Calculated properties

* NaPb3 (Pm-3m): AM05 volume of the unit cell (Z = 1) 117.1 Å³
* LaCo2Al (R-3m): r²SCAN volume of the unit cell (hexagonal axes) 237.8 Å³, number of formula units Z 3, volume per atom 19.82 Å³
* A15 Ta<sub>3</sub>Ge (Pm-3n, cubic): r²SCAN volume of the unit cell 136.2 Å³, number of formula units Z 2
* tetragonal barium strontium gold oxide (BaSr<sub>4</sub>Au<sub>2</sub>O<sub>8</sub>) (I4/mmm, tetragonal): HSE volume of the unit cell 469.1 Å³, number of formula units Z 2
* tetragonal LiGeP<sub>2</sub> (I-42d, tetragonal): GGA-PBEsol volume of the unit cell 324.0 Å³, number of formula units Z 4, volume per atom 20.25 Å³
* hexagonal Gd<sub>2</sub>O<sub>3</sub> (P-3m1, trigonal): r²SCAN volume of the unit cell (5 atoms) 71.00 Å³, volume per atom 14.20 Å³
* LiCuO2 (P21/c): r2SCAN+rVV10 volume of the unit cell 139.4 Å³, number of formula units Z 4
* orthorhombic Cm(CN<sub>2</sub>)F (Cmcm, orthorhombic): r²SCAN volume of the unit cell (20 atoms) 247.2 Å³
* rhombohedral Ir-Rh compound IrRh (R-3m, rhombohedral): r2SCAN+SOC volume of the unit cell (hexagonal axes, 6 atoms) 83.83 Å³, volume per atom 13.97 Å³
* Ti2VO6 (P21/c): r2SCAN+U volume of the unit cell 364.7 Å³, number of formula units Z 4
* orthorhombic zirconium thallium oxide (Zr<sub>3</sub>TlO) (Cmcm, orthorhombic): r²SCAN volume of the unit cell 370.2 Å³, number of formula units Z 4
* TaNb2Au (Cmmm): r²SCAN volume of the unit cell (8 atoms) 141.8 Å³, volume per atom 17.72 Å³